First-principles data

We ran r²SCAN on ScMgPt4Si2 in Amm2 and found that its heat of formation is -1.00 eV per atom.
When Ba4ZnCd in Cmmm is calculated with GGA-PBEsol (remark: without LO-TO splitting), the highest phonon wavenumber at q = 0 (without LO–TO splitting) is 98 1/cm.
When SrLa2In9 in P4/mmm is calculated with r²SCAN, the real part of the relative permittivity at 633 nm is -21 and the absorptive part ε2 of the complex permittivity for 633 nm light is 20.
When Cu3Nb(PO4)4 in Pm is calculated with r²SCAN, the elastic modulus c11 is 103 GPa, the elastic modulus c12 is -1.2 GPa, the elastic modulus c13 is 33.5 GPa, the elastic modulus c22 is 149 GPa, the elastic modulus c23 is -8.4 GPa and the elastic modulus c33 is 126 GPa.
We ran r²SCAN+U on Cd3Mn5Cl16 in Cm and found that its saturation magnetisation μ_0M_s is 0.10 T.
When MgCuAl in Imma is calculated with HSE, the volume per atom is 15.9 Å³/atom.
When holes in Mo2SeS3 in P3m1 is calculated with r²SCAN + spin-orbit coupling (remark: The undoped crystal's own electrons and holes change the coefficient by 10 μV/K or more up to 10¹⁹ per cm³ at 900 K, and the second set's often at heavier doping and lower temperature too. Those values hang on the gap, and on giving electrons and holes the same relaxation time. r2SCAN usually makes a gap too narrow. HSE06 gives these bands a gap of 1.16 eV), the maximum S²σ/τ at room temperature is 3.6 ×10¹⁰ W/(m K² s), the maximum S²σ/τ at 600 K is 8.4 ×10¹⁰ W/(m K² s) and the maximum S²σ/τ at 900 K is 19 ×10¹⁰ W/(m K² s).
When Mg2HgSe3 in Cc is calculated with r²SCAN+rVV10 and r²SCAN, the elastic modulus c46 is -6.8 GPa.